DFT results

| Formula | Space group | Method | Result |
|---|---|---|---|
| 4H-SnS2 | P63mc | PET-MAD-S 1.6+D3(BJ) (machine-learned potential) | cell volume V (Z = 2) 137.5 Å³ |
| EuPd3B | Pm-3m | MACE-MPA-0 (machine-learned potential) | cell volume V (5 atoms) 82.68 Å³; volume per atom 16.54 Å³ |